Simulation summary

According to DFT (r2SCAN), C4Ta5Ti [C2/m] has a C11 of 465 GPa, a C12 of 144 GPa, a C13 of 184 GPa, a C22 of 506 GPa, a C23 of 160 GPa and a C33 of 430 GPa.
At the r2SCAN+U level, Bi2FeCrO6 [R3] shows a C15 of 5.2 GPa.
According to DFT (r2SCAN), P2PdSi3 [P1] has a C45 of -9.0 GPa, a C46 of -21.1 GPa and a C56 of 6.0 GPa.
According to DFT (r2SCAN), CuGa3Ti2 [Cm] has a C44 of 86.8 GPa, a C55 of 67.3 GPa, a C66 of 85.6 GPa, a C15 of 15.0 GPa, a C25 of -2.4 GPa and a C35 of 25.5 GPa.
According to DFT (r2SCAN), C6HfTi5 [C2/m] has a C46 of 6.0 GPa.
At the DFT (r2SCAN) level, ordered YCu2Ga1.5Al0.5 [P-4m2] shows a C11 of 166 GPa, a C12 of 53.3 GPa, a C13 of 92.0 GPa, a C33 of 140 GPa, a C44 of 51.2 GPa and a C66 of 44.4 GPa.
At the DFT (r2SCAN) level, GeO6Ta2 [Cc] shows a C46 of 14.6 GPa.
According to r2SCAN+U, CaFeLa2O6 [P-1] has a C24 of 23.2 GPa, a C25 of 6.6 GPa, a C26 of -23.6 GPa, a C34 of -21.9 GPa, a C35 of -11.9 GPa and a C36 of -2.1 GPa.
According to DFT (r2SCAN), BaIrNiSi2 [I-4m2] has a C11 of 142 GPa, a C12 of 32.1 GPa, a C13 of 61.4 GPa, a C33 of 77.6 GPa, a C44 of 49.0 GPa and a C66 of 35.7 GPa.
At the DFT (r2SCAN) level, LiAlMo2O8 [P-1] shows a C44 of 33.7 GPa, a C55 of 48.0 GPa, a C66 of 40.7 GPa, a C14 of 9.1 GPa, a C15 of 4.5 GPa and a C16 of -8.5 GPa.
According to DFT (r2SCAN), La5Pt2Sn [I4/mcm] has a C11 of 77.1 GPa, a C12 of 56.2 GPa, a C13 of 39.4 GPa, a C33 of 67.3 GPa, a C44 of 17.4 GPa and a C66 of 17.0 GPa.
At the DFT (r2SCAN) level, Ba2PPt5 [I4mm] shows a C11 of 171 GPa, a C12 of 91.5 GPa, a C13 of 82.7 GPa, a C33 of 167 GPa, a C44 of 45.2 GPa and a C66 of 29.4 GPa.